First-principles data

Compound, Symmetry, Theory, Result
PaRu3B, "Pm-3m, cubic", r2SCAN, volume of the conventional unit cell 72.70 Å³; number of formula units Z 1; volume per atom 14.54 Å³
BaAlC, "R-3m, rhombohedral", r2SCAN+rVV10, volume of the conventional unit cell (hexagonal axes) 492.3 Å³; number of formula units Z 6
FrBaP, "P4/nmm, tetragonal", r2SCAN+rVV10, volume of the conventional unit cell (Z = 2) 254.3 Å³
NiZr2Te4, "C2/m, monoclinic", r2SCAN, volume of the conventional unit cell (28 atoms) 831.9 Å³
Mg2ZnN2, "R-3m, rhombohedral", HSE06, "volume of the conventional unit cell (hexagonal axes, 15 atoms) 206.7 Å³; volume per atom 13.78 Å³"
GeF2 (germanium difluoride), "Cmc2_1, orthorhombic", r2SCAN, volume of the conventional unit cell 497.5 Å³; number of formula units Z 8
CsAlTiO4, "Imm2, orthorhombic", r2SCAN, volume of the conventional unit cell (Z = 4) 515.5 Å³; volume per atom 18.41 Å³
ZrPtS3Se, "Pm, monoclinic", rev-vdW-DF2, volume of the conventional unit cell 127.0 Å³; number of formula units Z 1
MgCu5, "Cmmm, orthorhombic", r2SCAN, volume of the conventional unit cell (Z = 2) 148.9 Å³; volume per atom 12.41 Å³
Ti6AgSb2, "P-62m, hexagonal", rMS-RPBEl, volume of the conventional unit cell 166.4 Å³; number of formula units Z 1; volume per atom 18.49 Å³
PtGe3O8, "Cmmm, orthorhombic", HSE06, volume of the conventional unit cell (Z = 2) 231.4 Å³
Cu2CdB2O6, "P2_1/c, monoclinic", r2SCAN, volume of the conventional unit cell (44 atoms) 485.8 Å³
HfTiO4, Pmmm, PET-OMAD-S (machine-learned potential), volume of the conventional unit cell 136.8 Å³; number of atoms in the cell 12
LaSnSbO6, P312, r2SCAN, volume of the conventional unit cell 128.7 Å³; number of formula units Z 1; volume per atom 14.30 Å³
LaTaO4, C2/c, PBEsol, volume of the conventional unit cell 324.7 Å³; number of atoms in the cell 24
Hf3Ni4Ge4, "Immm, orthorhombic", r2SCAN, volume of the conventional unit cell (Z = 2) 321.8 Å³; volume per atom 14.63 Å³